Computed values

compound; space group; functional; result
Ta2AgLaO7; I-4m2, No. 119; GGA-PBE; "volume of the conventional unit cell 333.5 Å³; number of atoms in the cell 22"
InNbO4; P2/c; HSE06; "volume of the conventional unit cell 144.1 Å³; number of formula units Z 2; volume per atom 12.01 Å³"
GaTi3N2; P63/mmc; GGA-PBEsol; "volume of the conventional unit cell (Z = 2) 138.6 Å³; volume per atom 11.55 Å³"
In8CoSc2; P4/mmm, No. 123; GGA-PBEsol; volume of the conventional unit cell (11 atoms) 231.5 Å³